DFT results

trigonal Cs3NaMoWO8 (P3m1) (-0.5% biaxial strain in the (0001) plane) was studied in RS-DDH, where its calculated band gap E_g equals 7.89 eV.
Ta2NbRuPt2 (Pmma) was studied in r2SCAN meta-GGA, where its principal EFG component V_zz at the Ta site equals 8.11 ×10²¹ V/m², its magnitude of e²qQ/h at the Ta site equals 621 MHz, its highest ν_NQR(Ta) equals 132 MHz, its principal EFG component V_zz at the Nb site equals 3.80 ×10²¹ V/m² and its EFG asymmetry (Nb) equals 0.05.
Within HSE06 hybrid DFT, Mg3SnSe4 (I-42m) is found to have a calculated E_g^dir of 2.34 eV, a calculated band gap including spin-orbit coupling of 1.55 eV and a calculated SOC-corrected minimum direct gap of 2.28 eV.
Within r2SCAN+rVV10, orthorhombic potassium sodium telluride K3NaTe2 (Ibam) is found to have an average net Bader charge per K atom of 0.77 e, an average net Bader charge per Na atom of 0.81 e and an average net Bader charge per Te atom of -1.56 e.
tetragonal zirconium tantalum antimonide ZrTaSb (I4/mmm) was studied in r2SCAN meta-GGA, where its n(Sb 5p) per atom summed over filled states equals 3.6 and its antimony 5p band centre (filled states only, Fermi level at zero) equals -4.22 eV.
monoclinic C8H16N2O6Zn (P2_1/c) was studied in r2SCAN+rVV10, where its principal EFG component V_zz at the N site equals -8.67 ×10²¹ V/m², its EFG asymmetry (N) equals 0.12, its magnitude of e²qQ/h at the N site equals 4.28 MHz, its highest ν_NQR(N) equals 3.35 MHz, its principal EFG component V_zz at the Zn site equals -4.99 ×10²¹ V/m² and its EFG asymmetry (Zn) equals 0.78.
tetragonal Na2GeMoN4 (I-4) was studied in r2SCAN+D3(BJ)-ATM, where its lowest optical-branch frequency at the BZ center (negative for an imaginary mode) equals 132.9 cm⁻¹, its average high-frequency dielectric constant equals 5.220, its mean long-wavelength refractive index equals 2.285 and its double refraction (n_e − n_o) equals 0.024.
Co on Ge's site in BeGeP2 (I-42d) was studied in r2SCAN with HSE06 band edges, where its (+/0) thermodynamic transition level above the valence band edge equals 0.22 eV, its (+/0) thermodynamic transition level below the conduction band edge equals 1.40 eV, its (0/−) thermodynamic transition level above the valence band edge equals 0.66 eV, its (0/−) thermodynamic transition level below the conduction band edge equals 0.96 eV, its (−/2−) thermodynamic transition level above the valence band edge equals 1.16 eV and its (−/2−) thermodynamic transition level below the conduction band edge equals 0.46 eV.